MACE-MPA-0 (machine-learned potential) run on SnGe [Fmmm] finished: unit cell volume = 381.8 Å³, number of formula units Z = 8
r2SCAN meta-GGA run on CsRbPdH4 [P-4n2] finished: volume of the conventional unit cell (Z = 2) = 320.6 Å³
r2SCAN meta-GGA run on Hg3Mg3Se2Te4 [P3m1] finished: cell volume (Z = 1) = 385.5 Å³
DFT (PBEsol) run on Cu4AuSr [P-6m2] finished: unit cell volume (6 atoms) = 99.88 Å³
r2SCAN meta-GGA run on FeZnAg2O4 [P2/m] finished: unit cell volume (Z = 1) = 94.32 Å³
DFT (PBEsol) run on HfMnCu2S4 [Fmm2] finished: conventional cell volume (32 atoms) = 618.4 Å³
HSE06+D3 run on elemental sulfur [Cmme] finished: volume of the unit cell = 209.9 Å³, number of atoms in the cell = 8
r2SCAN meta-GGA run on Zn4Au2Pt3Rh3 [I4/mmm] finished: cell volume = 347.8 Å³, number of formula units Z = 2
MACE-MPA-0 (machine-learned potential) run on Pt3Ag2La [Cmmm] finished: unit cell volume = 238.2 Å³, number of atoms in the cell = 12
MACE-MPA-0 (machine-learned potential) run on NiPdBa2Sb2 [P-6m2] finished: cell volume (6 atoms) = 176.1 Å³, volume per atom = 29.34 Å³
SevenNet-l3i5 (machine-learned potential) run on Sn2MgO3 [P21/m] finished: unit cell volume = 233.8 Å³, number of formula units Z = 2
optB88-vdW run on GeSSe [P21/m] finished: volume of the conventional unit cell (6 atoms) = 132.9 Å³
PET-OMat-S (machine-learned potential) run on Ti6ZrHf2CN2 [Cm] finished: unit cell volume = 365.9 Å³, number of formula units Z = 2, volume per atom = 15.25 Å³
r2SCAN meta-GGA run on lithium tetrahydridoberyllate [I-4] finished: unit-cell volume (14 atoms) = 130.3 Å³
DFT (PBEsol) run on PbSi3C2Ge2 [Cm] finished: volume of the conventional unit cell = 286.0 Å³, number of formula units Z = 2
DFT (PBEsol) run on Tl5Cl2Br3 [C2/m] finished: unit-cell volume = 675.6 Å³, number of formula units Z = 2
DFT (PBEsol) run on Sn3CdCa5 [R-3m] finished: unit cell volume (hexagonal axes, 54 atoms) = 1601 Å³
r2SCAN meta-GGA run on CoFeBaAs2 [I-4m2] finished: conventional cell volume = 207.6 Å³, number of formula units Z = 2
rSCAN run on BaSr2CaO4 [P4/mmm] finished: unit cell volume (8 atoms) = 140.6 Å³
r2SCAN+rVV10 run on Al2Sr3P4 [C2/c] finished: unit-cell volume (Z = 4) = 887.4 Å³
r2SCAN+SOC run on AlCuAuHf [F-43m] finished: unit cell volume = 260.1 Å³, number of formula units Z = 4
DFT (PBEsol) run on ordered Ta0.75Nb0.25NO [P1] finished: unit cell volume (12 atoms) = 126.8 Å³
SevenNet-l3i5 (machine-learned potential) run on Hf4C2SO [C2/m] finished: volume of the conventional unit cell = 219.5 Å³, number of formula units Z = 2
MACE-MPA-0 (machine-learned potential) run on ordered Si0.75Ge0.25O2 [C2] finished: unit cell volume (24 atoms) = 376.8 Å³
r2SCAN meta-GGA run on ordered SrGa0.5Al0.5Si [Pmm2] finished: volume of the conventional unit cell = 146.5 Å³, number of atoms in the cell = 6
r2SCAN meta-GGA run on TiCsBr3 [P63/mmc] finished: unit cell volume (Z = 2) = 328.1 Å³
DFT (PBEsol) run on Mn4HfAs2 [P42/mnm] finished: volume of the unit cell = 180.1 Å³, number of atoms in the cell = 14, volume per atom = 12.86 Å³
PET-OMat-S (machine-learned potential) run on IrAg3 [Cmmm] finished: conventional cell volume (8 atoms) = 133.1 Å³
r2SCAN meta-GGA run on SnZr3NbO10 [R3m] finished: cell volume V (hexagonal axes) = 492.2 Å³, number of atoms in the cell = 45
r2SCAN+SOC run on WSi3C4 [Amm2] finished: cell volume = 177.8 Å³, number of atoms in the cell = 16
Stillinger-Weber (force field) run on Cd2SSe [C2] finished: cell volume = 839.2 Å³, number of formula units Z = 8
Stillinger-Weber (force field) run on ordered Cd0.75Hg0.25S [P3m1] finished: volume of the unit cell (8 atoms) = 199.3 Å³, volume per atom = 24.91 Å³